Simulation summary

According to DD-RSH-CAM, $\mathrm{Ta_{i}}$ in corundum-type Mg$_4$O$_9$Ta$_2$ (#165) has a (+/0) thermodynamic transition level above the valence band edge of 6.12 eV, a (+/0) thermodynamic transition level below the conduction band edge of 1.75 eV, a (0/-) thermodynamic transition level above the valence band edge of 6.46 eV and a (0/-) thermodynamic transition level below the conduction band edge of 1.41 eV.
At the DD-RSH-CAM level, Ba on Y's site in cubic Y2O3 (Ia-3) (site 8a at 0 0 0) (remark: further charges may be stable) shows a (0/-) thermodynamic transition level above the valence band edge of 2.01 eV and a (0/-) thermodynamic transition level below the conduction band edge of 5.05 eV.
According to DFT-r2SCAN, Fe$_2$Sc$_6$Te (#71) has a Sc spin moment magnitude (with SOC) of 0.27 μ_B and a net spin moment with SOC of 1.09 μB per formula unit.
According to r2SCAN+rVV10, BaSeS2 (P-421m) has a closest Se–S contact distance of 2.23 Å and a closest Ba–S contact distance of 3.25 Å.
According to DFT-HSE06, the (100) surface plane of CrLiO$_6$Si$_2$ pyroxene (#14) (half a plane of O termination above LiCr, O, 2 O, Si, Si, 2 O, O, LiCr, 2 O and O, from the bulk band edges) has a CBM depth below vacuum of 3.0 eV.
According to DFT-r2SCAN, defect spinel O$_8$Ti$_3$Zn$_2$ has a DOS effective mass m$_d$* of the conduction band of 0.94 m0, an effective density of states for electrons at room temperature of 2.3e+19 cm^-3, an energy separation to the next conduction band of 0.42 eV, a valence-band hole effective mass of 3.5 m0, a m$_{dh}$* of 7.6 m0 and an effective density of states for holes at room temperature of 5.3e+20 cm^-3.
At the DFT-HSE06 level, the (110) surface of Y2ZnIn (P4/mmm) (12.7 Å film) shows a theoretical bandgap energy of 0.0 eV.
According to DFT-r2SCAN, tetratitanium heptaoxide (#2) has a density ρ of 4.34 g cm⁻³, an energy relative to competing phases of -3 meV per atom, a cohesive energy (E$_{coh}$) of 6.78 eV atom⁻¹ and a DOS(E$_F$) of 0.25 per eV per atom. In experiments on Ti4O7 (P-1), the density is 4.32 g/cm³ (triclinic, X-ray density) and the cohesive energy is 6.5843 eV per atom (triclinic, 0 K).
At the r2SCAN+rVV10 level, Hf$_2$P$_2$Te$_4$Zr$_3$ (#166) shows a N(E$_F$) of 0.25 per eV per atom.
At the DFT-r2SCAN level, Ge$_2$La$_2$O$_9$Sr$_2$ (#14) shows a bulk elastic modulus of 90 GPa.
At the r2SCAN with HSE06's shift level, amorphous Si$_{0.75}$Al$_{0.17}$Ge$_{0.08}$O$_{1.92}$ (remark: a learned potential made the glass) shows a theoretical Tauc gap of 6.291 eV and an optical constant n at 633 nm of 1.493.
According to r2SCAN with HSE06 band edges, $\mathrm{Ba_{i}}$ in NZP-type BaO$_{24}$P$_6$Zr$_4$ (at the allowed chemical potentials that minimize its formation energy) (remark: further charges may be stable) has a defect formation energy at the valence band maximum (q = +2) of -7.61 eV and a defect formation energy at the valence band maximum (q = +1) of -2.10 eV.
At the r2SCAN+U level, FeMgO$_{10}$Ti$_4$ (#38) shows a vibrational free energy at 50 K of 72 meV per atom, a vibrational free energy at 100 K of 71 meV per atom, a vibrational free energy at 200 K of 64 meV per atom, a vibrational free energy at 298 K of 51 meV per atom, a vibrational free energy at 600 K of -26 meV per atom and a vibrational free energy at 1000 K of -183 meV per atom.
According to r2SCAN shifted to the HSE06 gap, DyLiS$_2$ (#166) has a long-wavelength limit of the optical refractive index n$_∞$ of 2.32, an ε$_{inf}$ of 5.37, a real refractive index (589 nm) of 2.43, a static electronic birefringence of 0.094, a Δn at 589 nm of 0.115 and a V$_d$ of 16.
According to rMS-RPBEl, CoHf$_4$Pt (#123) has a heat of formation of -0.5 eV atom⁻¹.
According to DFT-r2SCAN, Ga$_3$IrLa$_8$ (#186) has an average La Bader charge of 1.01 e, an average Ir Bader charge of -2.48 e and an average Ga Bader charge of -1.86 e.
At the PET-OMat-S (machine-learned potential) level, Rh2Pd3 (I4/mmm) (on the lattice of Rh2Ni3) (remark: without LO-TO splitting) shows a maximum zone-center phonon frequency (no LO-TO splitting) of 332 cm⁻¹.
According to r2SCAN with HSE06 band edges, H vacancy in Sb4O4(SO4)(OH)2 (Pca21) (site 4a at 0.14 -0.02 0.11, in equilibrium with the phases into which the crystal would decompose) (remark: further charges may be stable) has a defect formation energy at the valence band maximum (q = +1) of 0.12 eV, a defect formation energy at the valence band maximum (q = 0) of 1.69 eV and a defect formation energy at the valence band maximum (q = -1) of 2.62 eV.
According to r2SCAN+U, Ba$_3$FeO$_7$Sb (#107) has a DOS effective mass m$_d$* of the conduction band of 0.81 m0, an effective density of states for electrons at room temperature of 1.8e+19 cm^-3, a splitting between the lowest CB and the next like-spin CB of 0.96 eV, a valence-band hole effective mass of 0.98 m0, a m$_{dh}$* of 3.0 m0 and an effective density of states for holes at room temperature of 1.3e+20 cm^-3.
According to HSE06+SOC, electrons in BaSiO3 (R-3m) has a S (600 K, doping 1e+18 cm⁻³) of -477 μV/K, a S (600 K, doping 1e+19 cm⁻³) of -282 μV/K and a S (600 K, doping 1e+20 cm⁻³) of -114 μV/K.
At the DFT-r2SCAN level, AsCS$_2$Y$_4$ (#139) shows a Drude plasma frequency of 3.67 eV, a Fermi-surface rms average of v$_F$ of 7.33 ×10⁵ m/s, a product of electrical resistivity ρ and carrier mean free path λ of 26.9 ×10⁻¹⁶ Ω m², a minimum plasma frequency of 3.50 eV, a largest principal plasma frequency of 3.75 eV and a product of bulk resistivity and mean free path (ρ$_{0λ}$) along the optimal axis of 25.3 ×10⁻¹⁶ Ω m².
According to DFT-r2SCAN, AlCu$_2$InSSe$_3$ (#1) has a highest phonon frequency ω$_{max}$ of 423 cm⁻¹, a zone-center wavenumber ν$_{LO}$ of the highest longitudinal mode of 423 cm⁻¹, an average phonon frequency ⟨ω⟩ of 175 cm⁻¹, a θ$_D$ (from mean phonon frequency) of 336 K, a width of the largest phonon bandgap of 36 cm⁻¹ and a zero-point energy of 32.5 meV per atom.
At the r2SCAN+rVV10 with HSE06 band edges level, $\mathrm{Va_{Te}}$ in In$_2$Se$_3$TeZn (#1) shows a (2+/0) thermodynamic transition level above the valence band edge of 0.22 eV and a (2+/0) thermodynamic transition level below the conduction band edge of 1.44 eV.
At the DFT-r2SCAN level, the (100) surface of GdYAl4 (F-43m) shows a surface energy γ of 1.4 J/m2.
According to DFT-r2SCAN, Ca$_9$Ga$_{10}$Nb$_2$O$_{42}$Si$_6$ (#1) has a hole effective mass m$_h$* at 10° to the [111] axis of 41 m0.
At the DFT (LDA) level, CuGeS$_4$Y (#82) shows a heat of formation of -1.0 eV atom⁻¹.
At the r2SCAN+U level, InUBr6 (R-3) shows an E$_{hull}$ of 175 meV per atom and a density ρ of 4.62 g cm⁻³.
According to r2SCAN+SOC, electrons as charge carriers in InO$_9$V$_3$ (#15) has a (PF/τ)_max (300 K) of 6.9 ×10¹⁰ W/(m K² s) and a (PF/τ)_max (900 K) of 8.3 ×10¹⁰ W/(m K² s).
At the r2SCAN+rVV10 level, Mg2In2SeS4 (P-3m1) (at 300 K) shows a κ$_L$ along a in a single 100 nm grain of 6.0 W/mK, a lattice thermal conductivity κ$_L$ of an individual 100 nm crystallite along the b axis of 6.0 W/mK and a lattice thermal conductivity along the c axis within a single 100 nm grain of 0.76 W/mK.
At the DFT-r2SCAN level, Ge$_5$Ti$_6$ (#72) shows an average Ti Bader charge of 1.20 e and an average Ge Bader charge of -1.44 e.
At the r2SCAN+rVV10 level, Au$_2$GaSr$_6$ (#69) shows an interband part of Im ε(ω) at a photon energy of 0.5 eV of 82, an interband part of Im ε(ω) at a photon energy of 0.75 eV of 31, an interband part of Im ε(ω) at a photon energy of 1 eV of 19, an interband part of Im ε(ω) at a photon energy of 1.25 eV of 17, an interband part of Im ε(ω) at a photon energy of 1.5 eV of 15 and an interband part of Im ε(ω) at a photon energy of 2 eV of 10.
According to DFT-r2SCAN, O$_5$Sr$_2$Ti$_2$ (#123) (remark: the magnetic order is undecided) has a largest local moment of 0.20 μ_B, a saturation magnetization of 0.04 T, a magnitude of the spin polarisation P at the Fermi energy of 55 % and an energy by which FM order is favored over the best competing order of 2 meV per magnetic atom.